Crystal, Space group, Functional, Remark, Result
LaLuAl2O6, "I-42m, #121", MACE-MPA-0 (machine-learned potential), -, volume of the conventional unit cell 211.8 Å³; number of atoms in the cell 20; volume per atom 10.59 Å³
InAl2BP4, Amm2, GFN1-xTB (tight binding), -, unit cell volume (16 atoms) 322.6 Å³; volume per atom 20.16 Å³
TaCl3, C2/m, LAK, -, cell volume 384.8 Å³; number of atoms in the cell 16
HfN, "P6_3/mmc, #194", r2SCAN, -, cell volume (Z = 2) 46.44 Å³
C2NF3, "R3m, #160", HSE06+D3, -, "unit cell volume (hexagonal axes, Z = 3) 278.1 Å³"
Cu4FeAs2O10, "P-1, #2", PBE+U, -, unit cell volume 205.0 Å³; number of atoms in the cell 17
HfZrN2, R-3m, CHGNet 0.3.0 (machine-learned potential), -, unit cell volume (hexagonal axes) 143.4 Å³; number of formula units Z 3; volume per atom 11.95 Å³
Hg4CrGaO7, "P6_3/mmc, #194", PBE+U, -, volume of the unit cell (26 atoms) 385.3 Å³; volume per atom 14.82 Å³
RuPt5Al6, "C2/m, #12", SG4, -, unit cell volume 337.5 Å³; number of atoms in the cell 24
HfTe2, "Fd-3m, #227", PBE, -, volume of the unit cell 1524 Å³; number of formula units Z 16
FeAl, Imma, MS-PBEl, doubtful: it relaxed to a cell whose proportions differ from the given one's by over 8%, unit cell volume (8 atoms) 102.6 Å³
TiSb2, "I4/mcm, #140", LDA, -, conventional cell volume 246.8 Å³; number of formula units Z 4